Calculations on Y4Co2Ga5 (P2/m) with r2SCAN yield a net spin moment of 0.0 μB per atom. Calculations on Ni2FeO2(BO3) (Pbam) with r2SCAN+U yield a net spin moment of 0.3 μB per atom. With HSE06, we obtain for Ag2PdWS4 (P-42m) a net spin moment of 0.0 μB per atom. With r2SCAN+rVV10, we obtain for Na1 Np1 Po2 (R-3m, no. 166) a net spin moment of 1.0 μB per atom. With HSE06, we obtain for Ca1 Ni4 O8 (R-3m, no. 166) (uniaxially strained by -1.5% along [0001], zero transverse strain) a net spin moment of 0.2 μB per atom. Calculations on Nb1 Rh6 Zr1 (P63/mmc, no. 194) with r2SCAN yield a net spin moment of 0.0 μB per atom. Calculations on NiAlSb (F-43m) with r2SCAN yield a net spin moment of 0.0 μB per atom. With r2SCAN, we obtain for Ta6Mo5Ni (Immm) a net spin moment of 0.0 μB per atom. With BEEF-vdW, we obtain for Ga4 Mg8 Sr1 (I4/mmm, no. 139) a net spin moment of 0.0 μB per atom. Calculations on Sb1 Te1 (R-3m, no. 166) with rev-vdW-DF2 yield a net spin moment of 0.0 μB per atom. With r2SCAN+rVV10, we obtain for As1 Sb1 Sn2 Te2 (P3m1, no. 156) a net spin moment of 0.0 μB per atom. With OFR2, we obtain for plutonium (Pu) (Fm-3m, no. 225) (remark: not the ground state) a net spin moment of 4.1 μB per atom. Calculations on Ba2 O10 W3 (C2/m, no. 12) with r2SCAN+U yield a net spin moment of 0.0 μB per atom. With HSE06, we obtain for Gd2 Ni2 O5 (P4/mmm, no. 123) (remark: the magnetic order is undecided) a net spin moment of 0.0 μB per atom. Calculations on Cu3 O4 Zn1 (P-43n, no. 218) with r2SCAN+rVV10 yield a net spin moment of 0.0 μB per atom. With r2SCAN+rVV10, we obtain for Cd4TeSeS2 (I-42m) a net spin moment of 0.0 μB per atom.